Compound & Space group & System & Theory & Outward relaxation of surface Al atoms relative to the slab center [Å] \\
\hline
Co20Al3B6 & Fm-3m & (100) surface, ending in half a plane of Al over B & r²SCAN & -0.28 \\